DFT results

Compound & Space group & Theory & Electronic band gap at 300 K from the r2SCAN meta-GGA [eV] \\
\hline
MgAl2GeN4 & I-42m & r2SCAN & 3.43 \\